Simulation summary

compound, symmetry, functional, atomic volume [A^3/atom]
Mn1 Ti1 Zr1, Imma, r²SCAN, 18.2